DFT results

In2NaCsSi2 (P4mm, no. 99) by r2SCAN → volume of the conventional unit cell 185.6 Å³, number of formula units Z 1, volume per atom 30.94 Å³
Lu2Sn3Ge (P21/m) by r2SCAN → volume of the conventional unit cell 284.3 Å³, number of formula units Z 2, volume per atom 23.69 Å³
In3P2As (P6_3mc, no. 186) by GFN1-xTB (tight binding) → volume of the conventional unit cell (12 atoms) 324.8 Å³
Ag2BaP4 (Fddd, no. 70) by PBEsol → volume of the conventional unit cell 1215 Å³, number of atoms in the cell 56
BeNiV (Pnma, no. 62) by r2SCAN → volume of the conventional unit cell 124.7 Å³, number of formula units Z 4, volume per atom 10.39 Å³
NiCaBa (P2_1/m, no. 11) by PET-OMat-S (machine-learned potential) → volume of the conventional unit cell 210.4 Å³, number of formula units Z 2, volume per atom 35.07 Å³
rock-salt lanthanum monoarsenide (Fm-3m, no. 225) by PBEsol → volume of the conventional unit cell 228.0 Å³, number of atoms in the cell 8
BaP4 (P2_1/c, no. 14) by HSE06 → volume of the conventional unit cell 277.1 Å³, number of atoms in the cell 10
CoLuH3 (Cmcm, no. 63) by r2SCAN → volume of the conventional unit cell 172.4 Å³, number of formula units Z 4
SrGaTaO5 (C2/c) by PBEsol → volume of the conventional unit cell 434.6 Å³, number of atoms in the cell 32
In3B4P6As (R3m) by r2SCAN → volume of the conventional unit cell (hexagonal axes, Z = 3) 734.5 Å³
HfSi3CGe3 (R3m) by GFN1-xTB (tight binding) → volume of the conventional unit cell (hexagonal axes, Z = 3) 504.9 Å³